PBEsol+DMFT predicts that V4NO [I41md, no. 109] has an electronic heat capacity coefficient γ of 13.530 mJ/(mol K²).